| crystal | symmetry | method | percentage of the positive CTE contribution offset by negative-Grüneisen modes at 300 K (r2SCAN) [%] | orientationally averaged coefficient of linear thermal expansion α_L at 300 K from fully quasiharmonic r²SCAN calculations [ppm/K] |
|---|---|---|---|---|
| CrFeSi2 | P21 | DFT-r2SCAN | 0.00 | 11.8 |